Calculations on gallium-site vanadium in CaGa2Se4 (Fddd, #70) (Wyckoff position 32h (0.08, 0.3, 0.25)) with r2SCAN with HSE06 band edges yield an unpaired electron count at charge +2 of 0.00, an unpaired electron count at charge +1 of 1, an unpaired electron count at charge 0 of 2, an unpaired electron count at charge -1 of 3 and an unpaired electron count at charge -3 of 3.
With r2SCAN with HSE06 band edges, we obtain for an oxygen interstitial (O_i) in scheelite HfGeO4 an unpaired electron count at charge +2 of 0.00, an unpaired electron count at charge +1 of 1, an unpaired electron count at charge 0 of 0.00 and an unpaired electron count at charge -2 of 0.00.
With r2SCAN with HSE06 band edges, we obtain for a vacant potassium site (Vac_K) in K2LiAlH6 (R-3m, #166) (on the 6c site with fractional coordinates (0, 0, 0.29)) (remark: further charges may be stable) an unpaired electron count at charge 0 of 1 and an unpaired electron count at charge -1 of 0.00.
Calculations on cadmium-site cerium (Ce_Cd) in Mg2CdZnS4 (I-42m, #121) with r2SCAN with HSE06 band edges (remark: further charges may be stable) yield an unpaired electron count at charge +2 of 0.00, an unpaired electron count at charge +1 of 1 and an unpaired electron count at charge 0 of 2.
With r2SCAN+rVV10 with HSE06 band edges, we obtain for a vacant zinc site (Vac_Zn) in ZnInGeAs3 (Cm, #8) (remark: further charges may be stable) an unpaired electron count at charge -1 of 1 and an unpaired electron count at charge -2 of 0.00.
Calculations on a zirconium interstitial (Zr_i) in HfZr3O8 (I-42m, #121) with r2SCAN with HSE06 band edges (remark: further charges may be stable) yield an unpaired electron count at charge +4 of 0.00, an unpaired electron count at charge +2 of 0.00, an unpaired electron count at charge +1 of 1 and an unpaired electron count at charge 0 of 0.00.
Calculations on a ruthenium-on-magnesium antisite (Ru_Mg) in LiMg2RuH7 (P6_3/mmc, #194) with r2SCAN with HSE06 band edges (remark: further charges may be stable) yield an unpaired electron count at charge +4 of 0.00, an unpaired electron count at charge +3 of 1, an unpaired electron count at charge +2 of 0.00, an unpaired electron count at charge +1 of 1, an unpaired electron count at charge 0 of 0.00 and an unpaired electron count at charge -1 of 1.
Calculations on an oxygen interstitial (O_i) in Fr3Lu(PO4)2 (P-3m1, #164) with r2SCAN with HSE06 band edges yield an unpaired electron count at charge +1 of 1, an unpaired electron count at charge 0 of 0.00, an unpaired electron count at charge -1 of 1 and an unpaired electron count at charge -2 of 0.00.
With r2SCAN with HSE06 band edges, we obtain for N on O's site in LiTaO3 (Pnma) (site 8d at 0.2 0.6 0.71) an unpaired electron count at charge +3 of 0.00, an unpaired electron count at charge +2 of 1, an unpaired electron count at charge +1 of 0.00, an unpaired electron count at charge 0 of 1 and an unpaired electron count at charge -1 of 0.00.
Calculations on a molybdenum-on-strontium antisite (Mo_Sr) in Sr3MoO6 (P2_1/c, #14) (2a (0, 0, 0)) with r2SCAN with HSE06 band edges (remark: further charges may be stable) yield an unpaired electron count at charge +5 of 1, an unpaired electron count at charge +4 of 0.00 and an unpaired electron count at charge +3 of 1.
With r2SCAN+rVV10 with HSE06 band edges, we obtain for a vacant magnesium site (Vac_Mg) in BaMg2P2 (P-3m1, #164) an unpaired electron count at charge -1 of 1 and an unpaired electron count at charge -2 of 0.00.
Calculations on arsenic-site silicon (Si_As) in K2GeAs2 (Ibam, #72) with r2SCAN+rVV10 with HSE06 band edges (remark: further charges may be stable) yield an unpaired electron count at charge 0 of 1 and an unpaired electron count at charge -1 of 0.00.